- Ga₄In₂P₅As (P3m1): HSE06 energy of formation -0.4 eV per atom
- Ge₇S₃Se₄ (R3m): HSE06 energy of formation -0.2 eV per atom
- KMn₆P₇O₂₄ (P2₁/m): r2SCAN+U energy of formation -2.5 eV per atom
- AlNbF₃ (Pm3̄m): vdW-DF-cx (remark: doubtful: it includes the strain energy of another functional's geometry) energy of formation -1.6 eV per atom
- Rb2NpF8 (I4/mmm): r2SCAN energy of formation -3.2 eV per atom
- Zn₂PbSe₂Te (Immm): LDA (remark: doubtful: it includes the strain energy of another functional's geometry) energy of formation -0.3 eV per atom
- monoclinic GaTlSe₂: vdW-DF-cx (remark: it relaxed far from the starting structure) energy of formation -0.5 eV per atom
- ZnPb₂SSe₂ (Imm2): r2SCAN energy of formation -0.7 eV per atom
- RuNiLiNa₃O₆ (C2): r2SCAN+U energy of formation -1.6 eV per atom
- MgPbS₂ (C2/m): LDA (remark: doubtful: it includes the strain energy of another functional's geometry) energy of formation -1.0 eV per atom
- NbGdS₄ (C2/c): SevenNet-l3i5 (machine-learned potential) energy of formation -1.3 eV per atom
- Sn₂Co₂Cu₂AuAg (Pmmm), 1 + 1 superlattice: SevenNet-0 (machine-learned potential) energy of formation 0.1 eV per atom
- Re₃Y₂Si₅ (P4/mnc): r2SCAN energy of formation -0.6 eV per atom
- tavorite LiMgSO₄F: r2SCAN energy of formation -2.4 eV per atom
- Tl₂CaI₄ (C2/m): MACE-MPA-0 (machine-learned potential) (remark: doubtful: it relaxed to a cell whose proportions differ from the given one's by over 8%) energy of formation -1.2 eV per atom
- PdCoZr₄P₂ (Pm): HSE06 (remark: doubtful: it includes the strain energy of another functional's geometry) energy of formation -1.0 eV per atom
- Zn₁₀Pd₃ (Cm): r2SCAN energy of formation -0.3 eV per atom
- ZnHgBe₂Te₄ (Cm): PBEsol energy of formation -0.3 eV per atom
- Ru₂Ba₆ON₆ (R3̄): r2SCAN energy of formation -0.9 eV per atom
- TiNdLiO₄ (P4/nmm): r2SCAN energy of formation -3.3 eV per atom
- Zn₂Ca (Imma): PBEsol energy of formation -0.3 eV per atom [lab value: formation enthalpy = -22.5 kcal/mol (298 K)]
- Pt2P3N (P21): HSE06 energy of formation -0.5 eV per atom
- Ga₂In₃AsP₄ (R3m): PBEsol energy of formation -0.2 eV per atom
- InMgSc₆ (P4/mmm): r2SCAN energy of formation -0.2 eV per atom